La3MgBi5 (P63/mcm); r²SCAN; work of adhesion to MgO(001) (r2SCAN): 0.28 J/m^2; MgO(001) interface energy σ_int from r2SCAN DFT: 1.28 J/m^2; r2SCAN wetting ratio Wa/Wc on MgO(001) substrates: 0.30